First-principles data

formula	space group	method	result
AgAsSe2	No. 2	r²SCAN+rVV10	elastic shear modulus 11 GPa; Young's modulus E 28 GPa
Tm2O2(CN2)	No. 164	r²SCAN	elastic shear modulus 29.7 GPa; Young's modulus E 83.4 GPa; Poisson coefficient 0.40; crystallographic density Dx 7.38 g/cm³; inverse volume compressibility 142 GPa; universal anisotropy factor AU 6.0
Ti2Pd9Sb	P4/mmm	r²SCAN	elastic shear modulus 73.0 GPa; Young's modulus E 193 GPa; Poisson coefficient 0.32; crystallographic density Dx 10.7 g/cm³; inverse volume compressibility 181 GPa; universal anisotropy factor AU 0.23
Sr3Mn2HfO9	P-3m1	r²SCAN+U	elastic shear modulus 119 GPa; Young's modulus E 293 GPa; Poisson coefficient 0.23; crystallographic density Dx 6.50 g/cm³; inverse volume compressibility 180 GPa; universal anisotropy factor AU 0.02
GeSbP	No. 6	r²SCAN+rVV10	elastic shear modulus 26.7 GPa; Young's modulus E 64.7 GPa; Poisson coefficient 0.21; crystallographic density Dx 4.90 g/cm³; inverse volume compressibility 35.2 GPa; universal anisotropy factor AU 0.77
La2Co4Cu5Ag	No. 47	r²SCAN	elastic shear modulus 38 GPa; Young's modulus E 103 GPa
Be2Si5N8	No. 111	r²SCAN	elastic shear modulus 170 GPa; Young's modulus E 409 GPa
La2AgAu	No. 26	r²SCAN	elastic shear modulus 16.8 GPa; Young's modulus E 46.3 GPa; Poisson coefficient 0.38; crystallographic density Dx 8.61 g/cm³; inverse volume compressibility 61.7 GPa; universal anisotropy factor AU 0.41
Zr3Mn8Zn	No. 156	r²SCAN	elastic shear modulus 59.4 GPa; Young's modulus E 142 GPa; Poisson coefficient 0.19; crystallographic density Dx 6.75 g/cm³; inverse volume compressibility 77.3 GPa; universal anisotropy factor AU 0.23
LTT La2CoO4	-	r²SCAN	elastic shear modulus 35 GPa; Young's modulus E 96 GPa
Ba3Sr3Sb4As2	No. 189	r²SCAN+rVV10	elastic shear modulus 19.5 GPa; Young's modulus E 49.5 GPa; Poisson coefficient 0.27; crystallographic density Dx 4.85 g/cm³; inverse volume compressibility 35.9 GPa; universal anisotropy factor AU 0.16
RbAuI3	No. 12	r²SCAN+rVV10	elastic shear modulus 5.3 GPa; Young's modulus E 14.3 GPa; Poisson coefficient 0.34; crystallographic density Dx 5.54 g/cm³; inverse volume compressibility 14.9 GPa; universal anisotropy factor AU 2.7